Calculated properties

With PBEsol, we obtain for monoclinic PbCdSn<sub>2</sub>Se<sub>4</sub> (No. 12) a unit cell volume (16 atoms) of 415.4 Å³ and a volume per atom of 25.96 Å³.
Calculations on orthorhombic Cr<sub>3</sub>VO<sub>8</sub> (No. 71) with r2SCAN+U yield a unit cell volume (Z = 2) of 230.6 Å³.
Calculations on La2GaYO6 (R-3) with MACE-MPA-0 (machine-learned potential) yield a unit cell volume (hexagonal axes, 30 atoms) of 417.2 Å³ and a volume per atom of 13.91 Å³.
With r2SCAN, we obtain for Sc2Ti3N6 (C2/m) a unit cell volume (22 atoms) of 241.3 Å³.